[r2SCAN] NiAs-type AsTi: formation energy per atom = -1.05 eV/atom
[PBEsol] ZrNbN2 (Pmma) (remark: without LO-TO splitting): highest-frequency Γ mode without LO–TO splitting = 667 cm^-1
[r2SCAN+U] monoclinic CuF₄Pd (P2₁/c): NN Cu–F separation = 1.88 Å, NN Pd–F separation = 1.97 Å
[PET-MAD-S 1.6 (machine-learned potential)] tetragonal Se₄SnZn₂ (P4̄2m): elastic modulus C44 = 35.86 GPa, VRH Poisson's ratio = 0.255, isotropic aggregate VP = 3.778 km/s, polycrystalline shear wave velocity = 2.167 km/s, Debye temperature from elastic constants = 243.1 K
[r2SCAN with HSE06 band edges] low-pressure BMg₃N₃, point defect Va_{Mg}, site 4f at 1/3 2/3 0.12: zero-phonon line for hole capture in charge state -2 = 1.69 eV, E_rel (h⁺ capture at q = -2) = 0.51 eV, mean phonon energy of the q → q + 1 hole-capture transition with q = -2 = 59 meV, lower bound on the electron–phonon coupling strength (Huang–Rhys S) for hole capture at defect charge -2 = 8.6, classical hole capture barrier (q = -2) = 0.69 eV, PL peak position for radiative hole capture by the -2 charge state = 1.18 eV
[r2SCAN] tetragonal Ga₂PSb (I4̄2d): hole–LO-phonon Fröhlich coupling αh = 0.107, binding energy of the hole polaron = 4.2 meV, mean polar LO phonon energy = 39 meV
[r2SCAN] MnP-type PtGe (Pnma): superconducting Tc for a Coulomb pseudopotential of 0.10 = 0.27 K, superconducting Tc for a Coulomb pseudopotential of 0.16 = 0.00 K
[r2SCAN] V3Al2C (P4132): modulus of rigidity = 131 GPa, elastic modulus = 322 GPa